Simulation summary

YTa<sub>2</sub>Ga<sub>2</sub> (I4/mmm); r2SCAN; absorption of a small sphere in water (400 to 700 nm): 14 μm²/μm³; absorption of a small sphere in water (700 to 1350 nm): 8.3 μm²/μm³
Ca8AuGa2 (C2/m); r2SCAN; absorption of a small sphere in water (400 to 700 nm): 31 μm²/μm³; absorption of a small sphere in water (700 to 1350 nm): 6.4 μm²/μm³
Ti<sub>2</sub>AlSi<sub>2</sub> (P4/mbm); r2SCAN; absorption of a small sphere in water (400 to 700 nm): 11 μm²/μm³; absorption of a small sphere in water (700 to 1350 nm): 4.4 μm²/μm³
Sr<sub>4</sub>NiGa<sub>3</sub> (Pmm2); r2SCAN; absorption of a small sphere in water (400 to 700 nm): 28 μm²/μm³; absorption of a small sphere in water (700 to 1350 nm): 7.9 μm²/μm³
Hf<sub>12</sub>In<sub>3</sub>Al (P4/mmm); r2SCAN; absorption of a small sphere in water (400 to 700 nm): 15 μm²/μm³; absorption of a small sphere in water (700 to 1350 nm): 4.0 μm²/μm³
Pd<sub>8</sub>Al<sub>2</sub>Si (C2/m); r2SCAN; absorption of a small sphere in water (400 to 700 nm): 19 μm²/μm³; absorption of a small sphere in water (700 to 1350 nm): 5.5 μm²/μm³
TiTaFeIr (F-43m); r2SCAN; absorption of a small sphere in water (400 to 700 nm): 11 μm²/μm³; absorption of a small sphere in water (700 to 1350 nm): 3.9 μm²/μm³
Zr<sub>6</sub>C<sub>2</sub>N (P4<sub>2</sub>/mnm); r2SCAN; absorption of a small sphere in water (400 to 700 nm): 16 μm²/μm³; absorption of a small sphere in water (700 to 1350 nm): 8.2 μm²/μm³
AgIn<sub>3</sub>Sn<sub>2</sub> (Cmmm); r2SCAN; absorption of a small sphere in water (400 to 700 nm): 4.2 μm²/μm³; absorption of a small sphere in water (700 to 1350 nm): 1.3 μm²/μm³
FeNi<sub>2</sub>Au (Pmmm); r2SCAN; absorption of a small sphere in water (400 to 700 nm): 15 μm²/μm³; absorption of a small sphere in water (700 to 1350 nm): 4.1 μm²/μm³
Ta6GaSb (Pm-3); r2SCAN; absorption of a small sphere in water (400 to 700 nm): 11 μm²/μm³; absorption of a small sphere in water (700 to 1350 nm): 4.4 μm²/μm³
La<sub>2</sub>IrSn<sub>2</sub> (C2/m); r2SCAN; absorption of a small sphere in water (400 to 700 nm): 15 μm²/μm³; absorption of a small sphere in water (700 to 1350 nm): 5.7 μm²/μm³
SrLa<sub>2</sub>Pt<sub>2</sub> (P4/mbm); r2SCAN; absorption of a small sphere in water (400 to 700 nm): 21 μm²/μm³; absorption of a small sphere in water (700 to 1350 nm): 6.2 μm²/μm³
Cu<sub>8</sub>Zn<sub>2</sub>Ga (Immm); r2SCAN; absorption of a small sphere in water (400 to 700 nm): 28 μm²/μm³; absorption of a small sphere in water (700 to 1350 nm): 1.1 μm²/μm³
Zr<sub>2</sub>Ni<sub>2</sub>In (P4/mbm); r2SCAN; absorption of a small sphere in water (400 to 700 nm): 12 μm²/μm³; absorption of a small sphere in water (700 to 1350 nm): 4.8 μm²/μm³
YMgIr<sub>4</sub> (F-43m); r2SCAN; absorption of a small sphere in water (400 to 700 nm): 10 μm²/μm³; absorption of a small sphere in water (700 to 1350 nm): 3.2 μm²/μm³